{"compound": "cubic antiperovskite Ca₃GeO", "space_group": "Pm3̄m", "system": "vacant Ge site (VGe), Δμ at the growth limit of lowest defect ΔHf", "method": "r²SCAN with HSE06 band edges", "remark": "further charges may be stable", "formation energy in the +3 charge state with the Fermi level at the valence band maximum [eV]": 1.68, "formation energy in the +2 charge state with the Fermi level at the valence band maximum [eV]": 1.05, "formation energy in the +1 charge state with the Fermi level at the valence band maximum [eV]": 1.53, "formation energy in the 0 charge state with the Fermi level at the valence band maximum [eV]": 2.01}
{"compound": "AgCuZnSnTe4", "space_group": "I-4", "system": "F on Te's site, in the growth that favours it most", "method": "r²SCAN+rVV10 with HSE06 band edges", "remark": "further charges may be stable", "formation energy in the +1 charge state with the Fermi level at the valence band maximum [eV]": 1.65, "formation energy in the -1 charge state with the Fermi level at the valence band maximum [eV]": 1.93}
{"compound": "Li₂TaNbO₆", "space_group": "R3", "system": "N substitutional on O (NO), 9b (0.05 0.7 0.28), allowed μi giving the lowest defect E_form", "method": "r²SCAN with HSE06 band edges", "formation energy in the +3 charge state with the Fermi level at the valence band maximum [eV]": -3.47, "formation energy in the +2 charge state with the Fermi level at the valence band maximum [eV]": -1.58, "formation energy in the 0 charge state with the Fermi level at the valence band maximum [eV]": 2.80, "formation energy in the -1 charge state with the Fermi level at the valence band maximum [eV]": 4.80}
{"compound": "olivine-type Mg₂SiS₄", "system": "Si self-interstitial (Siᵢ), Δμ at the growth limit of lowest defect ΔHf", "method": "r²SCAN with HSE06 band edges", "formation energy in the +4 charge state with the Fermi level at the valence band maximum [eV]": -2.56, "formation energy in the +3 charge state with the Fermi level at the valence band maximum [eV]": -1.06, "formation energy in the +2 charge state with the Fermi level at the valence band maximum [eV]": -0.16, "formation energy in the +1 charge state with the Fermi level at the valence band maximum [eV]": 2.02, "formation energy in the 0 charge state with the Fermi level at the valence band maximum [eV]": 3.90, "formation energy in the -1 charge state with the Fermi level at the valence band maximum [eV]": 6.85}
{"compound": "sulvanite-type Cu₃VSe₄", "system": "interstitial H atom (Hᵢ), Δμ at the growth limit of lowest defect ΔHf", "method": "r²SCAN with HSE06 band edges", "formation energy in the +1 charge state with the Fermi level at the valence band maximum [eV]": 1.24, "formation energy in the 0 charge state with the Fermi level at the valence band maximum [eV]": 2.00, "formation energy in the -1 charge state with the Fermi level at the valence band maximum [eV]": 3.31}
{"compound": "BaSb₂O₆", "space_group": "P3̄1m", "system": "vacant O site (VO), Δμ at the growth limit of lowest defect ΔHf", "method": "r²SCAN with HSE06 band edges", "formation energy in the +2 charge state with the Fermi level at the valence band maximum [eV]": -3.64, "formation energy in the +1 charge state with the Fermi level at the valence band maximum [eV]": -1.08, "formation energy in the 0 charge state with the Fermi level at the valence band maximum [eV]": 1.58, "formation energy in the -1 charge state with the Fermi level at the valence band maximum [eV]": 6.03, "formation energy in the -2 charge state with the Fermi level at the valence band maximum [eV]": 10.72}
{"compound": "SnTe", "space_group": "Pnma", "system": "N substitutional on Te (NTe), Δμ at the growth limit of lowest defect ΔHf", "method": "r²SCAN+rVV10 with HSE06 band edges", "formation energy in the 0 charge state with the Fermi level at the valence band maximum [eV]": 2.50, "formation energy in the -1 charge state with the Fermi level at the valence band maximum [eV]": 2.50}
{"compound": "KLaS₂", "space_group": "R3̄m", "system": "vacant K site (VK), Δμ at the growth limit of lowest defect ΔHf", "method": "r²SCAN+rVV10 with HSE06 band edges", "remark": "further charges may be stable", "formation energy in the +3 charge state with the Fermi level at the valence band maximum [eV]": 0.54, "formation energy in the +1 charge state with the Fermi level at the valence band maximum [eV]": 1.52, "formation energy in the 0 charge state with the Fermi level at the valence band maximum [eV]": 2.02, "formation energy in the -1 charge state with the Fermi level at the valence band maximum [eV]": 2.59}
{"compound": "BaGaSnH", "space_group": "P3m1", "system": "interstitial Ga, in equilibrium with the phases into which the crystal would decompose", "method": "r²SCAN with HSE06 band edges", "remark": "further charges may be stable", "formation energy in the +3 charge state with the Fermi level at the valence band maximum [eV]": 2.00, "formation energy in the +2 charge state with the Fermi level at the valence band maximum [eV]": 2.17, "formation energy in the +1 charge state with the Fermi level at the valence band maximum [eV]": 2.38, "formation energy in the 0 charge state with the Fermi level at the valence band maximum [eV]": 3.19}
{"compound": "orthorhombic Sr₂ScGaO₅", "system": "vacant Sc site (VSc), Δμ at the growth limit of lowest defect ΔHf", "method": "r²SCAN with HSE06 band edges", "formation energy in the +3 charge state with the Fermi level at the valence band maximum [eV]": 2.35, "formation energy in the +2 charge state with the Fermi level at the valence band maximum [eV]": 2.64, "formation energy in the +1 charge state with the Fermi level at the valence band maximum [eV]": 3.37, "formation energy in the -1 charge state with the Fermi level at the valence band maximum [eV]": 5.73, "formation energy in the -2 charge state with the Fermi level at the valence band maximum [eV]": 7.00, "formation energy in the -3 charge state with the Fermi level at the valence band maximum [eV]": 8.74}
{"compound": "YSc₃O₆", "space_group": "Ia3̄", "system": "vacant Sc site (VSc), Δμ at the growth limit of lowest defect ΔHf", "method": "r²SCAN with HSE06 band edges", "formation energy in the +3 charge state with the Fermi level at the valence band maximum [eV]": 3.52, "formation energy in the +2 charge state with the Fermi level at the valence band maximum [eV]": 3.67, "formation energy in the +1 charge state with the Fermi level at the valence band maximum [eV]": 4.54, "formation energy in the 0 charge state with the Fermi level at the valence band maximum [eV]": 5.40, "formation energy in the -2 charge state with the Fermi level at the valence band maximum [eV]": 8.37, "formation energy in the -3 charge state with the Fermi level at the valence band maximum [eV]": 10.13}
{"compound": "ordered Cd₀.₅Zn₀.₅Se", "space_group": "P3m1", "system": "vacant Se site (VSe), growth environment in which the defect forms most readily, lattice site 1b (1/3, 2/3, 0.85)", "method": "r²SCAN+rVV10 with HSE06 band edges", "remark": "further charges may be stable", "formation energy in the +2 charge state with the Fermi level at the valence band maximum [eV]": -0.11, "formation energy in the +1 charge state with the Fermi level at the valence band maximum [eV]": 0.62, "formation energy in the 0 charge state with the Fermi level at the valence band maximum [eV]": 0.60}
{"compound": "α-GeTe", "system": "interstitial Co atom (Coᵢ), Δμ at the growth limit of lowest defect ΔHf", "method": "r²SCAN+rVV10 with HSE06 band edges", "formation energy in the +2 charge state with the Fermi level at the valence band maximum [eV]": 1.77, "formation energy in the +1 charge state with the Fermi level at the valence band maximum [eV]": 1.52, "formation energy in the 0 charge state with the Fermi level at the valence band maximum [eV]": 1.98, "formation energy in the -1 charge state with the Fermi level at the valence band maximum [eV]": 2.18, "formation energy in the -2 charge state with the Fermi level at the valence band maximum [eV]": 3.22}
{"compound": "orthorhombic PbZrO₃", "system": "Pb self-interstitial (Pbᵢ), Δμ at the growth limit of lowest defect ΔHf", "method": "r²SCAN with HSE06 band edges", "formation energy in the +4 charge state with the Fermi level at the valence band maximum [eV]": -2.78, "formation energy in the +3 charge state with the Fermi level at the valence band maximum [eV]": -0.96, "formation energy in the +1 charge state with the Fermi level at the valence band maximum [eV]": 3.21, "formation energy in the -1 charge state with the Fermi level at the valence band maximum [eV]": 9.00, "formation energy in the -2 charge state with the Fermi level at the valence band maximum [eV]": 12.03}
{"compound": "Sr₂Bi₂O₇", "space_group": "Imma", "system": "Li substitutional on Sr (LiSr), 4a site at x = 0, y = 0, z = 0, in equilibrium with the competing phases the host would decompose into", "method": "r²SCAN with HSE06 band edges", "formation energy in the +1 charge state with the Fermi level at the valence band maximum [eV]": 2.05, "formation energy in the 0 charge state with the Fermi level at the valence band maximum [eV]": 2.71, "formation energy in the -1 charge state with the Fermi level at the valence band maximum [eV]": 3.42}
{"compound": "ordered Cd₀.₅Zn₀.₅O", "space_group": "Pna2₁", "system": "Al substitutional on Zn (AlZn), Δμ at the growth limit of lowest defect ΔHf", "method": "r²SCAN with HSE06 band edges", "remark": "further charges may be stable; Its formation energy is below zero at every Fermi level, so either the crystal takes up this defect in bulk, or a competing phase that would limit it isn't listed", "formation energy in the +1 charge state with the Fermi level at the valence band maximum [eV]": -2.15}